Crystal, Symmetry, Case, Theory, Remark, Result
monoclinic HfO2, P21/c, C on O's site next to Ca on Hf's site, PBE0, the host may rearrange around C_O–Ca_Hf(+4), E(2+/4+) - E_VBM 2.86 eV
rhombohedral BiSc(BO3)2, R-3, native O interstitial (O_{i}), r2SCAN with HSE06 band edges, further charges may be stable, E(0/1+) - E_VBM 0.63 eV; E_CBM - E(0/1+) 4.50 eV; E(2-/0) - E_VBM 1.33 eV; E_CBM - E(2-/0) 3.80 eV
tetragonal magnesium silver antimonide, I-4c2, Al atom occupying a Mg lattice site (Al_{Mg}), r2SCAN with HSE06 band edges, further charges may be stable, E(0/1+) - E_VBM 0.29 eV; E_CBM - E(0/1+) 0.00 eV
rhombohedral HgIn4As4Se, R3m, "Hg on the In site (Hg_{In}), 3a (0, 0, 0.6)", hybrid DFT (HSE06), -, E(1-/0) - E_VBM 0.03 eV; E_CBM - E(1-/0) 0.27 eV
beta-thorium tetrachloride, -, Nb atom occupying a Th lattice site (Nb_{Th}), hybrid DFT (HSE06), -, E(0/1+) - E_VBM 1.89 eV; E_CBM - E(0/1+) 3.42 eV; E(1-/0) - E_VBM 2.82 eV; E_CBM - E(1-/0) 2.50 eV; E(2-/1-) - E_VBM 4.15 eV; E_CBM - E(2-/1-) 1.16 eV
rhombohedral Li4SrP2, R-3m, native P interstitial (P_{i}), r2SCAN with HSE06 band edges, further charges may be stable, E(2+/3+) - E_VBM 0.25 eV; E_CBM - E(2+/3+) 1.41 eV; E(0/2+) - E_VBM 0.32 eV; E_CBM - E(0/2+) 1.33 eV; E(1-/0) - E_VBM 0.54 eV; E_CBM - E(1-/0) 1.11 eV
wurtzite zinc oxide, -, vacancy-Li pair (V_{Zn}–Li_{Zn}), PBE0, -, E(3-/2-) - E_VBM 2.39 eV
L-SbOF, Pnma, Cl on O's site, hybrid DFT (HSE06), further charges may be stable, E(1-/1+) - E_VBM 3.04 eV; E_CBM - E(1-/1+) 1.15 eV
antiperovskite K₃OI, -, Tm substitutional on K, DD-RSH-CAM, further charges may be stable; 4f levels left out, E(1+/2+) - E_VBM 2.84 eV; E_CBM - E(1+/2+) 1.40 eV; E(0/1+) - E_VBM 3.11 eV; E_CBM - E(0/1+) 1.12 eV
chalcopyrite GaAlP2, -, C atom occupying a P lattice site (C_{P}), r2SCAN with HSE06 band edges, -, E(1-/0) - E_VBM 0.08 eV; E_CBM - E(1-/0) 2.20 eV
tetragonal CuAl3As2Se2, P-4m2, As vacancy (V_{As}), DD-RSH-CAM, further charges may be stable, E(1-/1+) - E_VBM 1.10 eV; E_CBM - E(1-/1+) 1.34 eV; E(2-/1-) - E_VBM 2.31 eV; E_CBM - E(2-/1-) 0.13 eV; E(3-/2-) - E_VBM 2.40 eV; E_CBM - E(3-/2-) 0.04 eV
h-boron nitride, -, vacancy-Al pair (V_{B}–Al_{B}), hybrid DFT (HSE06), Al_B–v_B(0) has rearranged away from the named sites, E(1-/0) - E_VBM 2.94 eV; E_CBM - E(1-/0) 2.62 eV
zinc-blende GaAs, F-43m, N on As's site next to a vacancy of As, DFT (r2SCAN), N_As–v_As(-3) can rearrange into a lower defect; N_As–v_As can rearrange into a lower defect; at or just beyond a band edge in HSE06, E(3-/1-) - E_VBM 1.11 eV
Ba3(PO4)2, R-3m, interstitial O, hybrid DFT (HSE06), -, E(2-/1-) - E_VBM 3.80 eV; E_CBM - E(2-/1-) 3.20 eV
triclinic arsenic triselenide, P-1, "Se on the As site (Se_{As}), 2i position, fractional coordinates 0.39, 0.69, 0.67", DD-RSH-CAM, -, E(0/1+) - E_VBM 0.95 eV; E_CBM - E(0/1+) 1.19 eV; E(1-/0) - E_VBM 1.10 eV; E_CBM - E(1-/0) 1.04 eV
stibioclaudetite (SbAsO3), -, "O vacancy (V_{O}), at (0.14, 0.21, 0.57) on a 4e lattice site", DD-RSH-CAM, further charges may be stable, E(0/2+) - E_VBM 2.21 eV; E_CBM - E(0/2+) 3.18 eV; E(2-/0) - E_VBM 4.44 eV; E_CBM - E(2-/0) 0.94 eV